Computed values

[r2SCAN shifted to the HSE06 gap + spin-orbit coupling] Na3Bi2SbS6 in C2/m: long-wavelength limit of the optical refractive index n_∞ = 3.05, ε_inf = 9.27, 589 nm refractive index = 3.72, optical birefringence (λ → ∞) = 0.302, birefringence (λ = 589 nm) = 0.741, photon energy hν at the 1 per micron onset of direct absorption = 1.68 eV
[hybrid DFT (HSE06)] YTeCl in Pmmn, #59: computed smallest direct gap = 2.21 eV, computed band gap in the presence of spin-orbit coupling = 1.79 eV, computed smallest direct gap including spin–orbit coupling (SOC) = 2.10 eV
[DFT (r2SCAN)] NaGdS2 in R-3m: bulk modulus divided by modulus of rigidity = 1.50, compressional wave velocity = 4.53 km/s, shear wave velocity = 2.69 km/s, Debye velocity = 2.98 km/s, Debye temperature (Θ_D) = 311 K, minimum lattice thermal conductivity κ_min = 0.68 W/m·K
[r2SCAN + spin-orbit coupling] Cd2Ba5Sb4O2 in C2/m, #12 (remark: The undoped crystal's own electrons and holes change the coefficient by 10 μV/K or more up to 10¹⁸ per cm³ at 300 K, up to 10²⁰ at 600 K and up to 10²⁰ at 900 K, and the second set's often at heavier doping and lower temperature too. Those values, of which some even have their sign reversed, hang on the gap, and on giving electrons and holes the same relaxation time. r2SCAN usually makes a gap too narrow. HSE06 gives these bands a gap of 0.37 eV): intrinsic carrier concentration at 300 K = 8.2e+17 per cm³, intrinsic carrier concentration at 600 K = 1.1e+19 per cm³, intrinsic carrier concentration at 900 K = 3.3e+19 per cm³
[hybrid DFT (HSE06)] Zn2Mg7Ca3 in R-3m, #166, substitutional Ag on the Zn site, 1 in 8: electronic density of states near the Fermi level (within about 0.4 eV) = 0.488 states/eV per atom
[DFT (r2SCAN)] RbSO2F in P21/m, (001) surface, ending in 2 O over Rb: position of filled surface states above the valence band edge = 0.12 eV, mean in-plane tensile surface stress = 0.3 N/m
[r2SCAN shifted to the HSE06 gap] Mg9CuO10 in C2/m, #12: index of refraction at 589 nm for light polarized 22° from the c-axis = 1.71, refractive index for 589 nm light polarised parallel to the b-axis = 1.71, n (λ = 589 nm, E at 11° to a) = 1.74
[r2SCAN+rVV10] Pr(HPO3)(H2PO2)·2H2O in P212121, #19: m_e*[100] = 0.85 m₀, m_e*[010] = 2.6 m₀
[r2SCAN+rVV10] amorphous Si34Ge33Se33 (remark: a learned potential made the glass; this method failed its lab check; its conductivities tend to be low): Allen–Feldman thermal conductivity κ_AF at 300 K = 0.241 W/m·K, thermal diffusivity D at T = 300 K = 0.161 mm²/s
[r2SCAN+U] ScMnCdHoO6 in P4/nmm, #129: formation energy from the elements = -2.63 eV/atom
[DFT (r2SCAN)] YPd2Ge2 in I4/mmm, neutral Pd vacancy, Pd-rich: E_f (unrelaxed) = 1.50 eV, Δμ_tot = 0.0 μB
[DFT (r2SCAN)] Y2CuAu3Al4 in P-4m2: principal component of the electric field gradient at the yttrium site = 3.51 ×10²¹ V/m², η_Q(Y) = 0.08, principal component of the electric field gradient at the copper site = -1.11 ×10²¹ V/m², η_Q(Cu) = 0.00, Cu NQCC (absolute value) = 5.93 MHz, highest Cu NQR frequency = 2.96 MHz
[r2SCAN+U] UNa3F7 in Cm, #8: uranium site moment = 1.67 μB
[DFT (r2SCAN)] Na2Mo2O7 in Cmce, at 300 K: upper cut-off frequency enclosing 50% of the integrated spectral thermal conductivity κ(ω) for 100 nm grains = 67 1/cm, upper cut-off frequency enclosing 90% of the integrated spectral thermal conductivity κ(ω) for 100 nm grains = 610 1/cm
[r2SCAN + spin-orbit coupling] Pd14NiV in P4/mmm, #123: magneto-crystalline anisotropy energy density K_MCA = 0.25 MJ/m³, magnetic anisotropy energy (MAE) = 0.18 meV per magnetic atom, magnetization due to electron spin = 0.09 T
[DFT (r2SCAN)] YLaO3 in Imma, #74: mean ε_∞ = 4.25
[hybrid DFT (HSE06)] bixbyite In2O3, F interstitial defect complexed with substitutional C on the O site (remark: C_O–F_i(+2) can rearrange into a lower defect; at or just beyond a band edge in HSE06): transition level (2+/0) above E_v = 2.92 eV, transition level (2+/0) below E_c = -0.32 eV
[DFT-PBEsol] TaWRh4Ni2 in P1: electronic density of states near the Fermi level (within about 0.4 eV) = 0.662 states/eV per atom, total-energy difference E − E(ordered Amm2) = 4.416 meV/atom
[DFT (r2SCAN)] GaV11 in Immm, #71: normalized volume derivative of the magnetic moment, (V/M)(dM/dV) = 6.39, bulk modulus (K) = 144 GPa
[r2SCAN+rVV10] BiPdSb in P21/m, #11: Bi NQCC (absolute value) = 60.0 MHz, highest Bi NQR frequency = 9.55 MHz, principal component of the electric field gradient at the antimony site = 7.13 ×10²¹ V/m², η_Q(Sb) = 0.36, Sb NQCC (absolute value) = 93.6 MHz, highest Sb NQR frequency = 27.4 MHz
[HSE06 + spin-orbit coupling] Al2SiTe in I-42d, #122, negative charge carriers (e⁻): 900 K Seebeck coefficient when doped to 1e+18 carriers per cubic centimeter = -637 μV K⁻¹, 900 K Seebeck coefficient when doped to 1e+19 carriers per cubic centimeter = -440 μV K⁻¹, 900 K Seebeck coefficient when doped to 1e+20 carriers per cubic centimeter = -248 μV K⁻¹, 900 K Seebeck coefficient when doped to 1e+21 carriers per cubic centimeter = -99 μV K⁻¹
[hybrid DFT (HSE06)] HfCr4Se8 in P-3m1, #164: net spin moment = 0.92 μB/atom
[hybrid DFT (HSE06)] PbNb5 in Cmmm, #65: volume = 18.6 Å3/atom
[DFT (r2SCAN)] Hf on AlSb(110): interface energy = 0.352 J/m²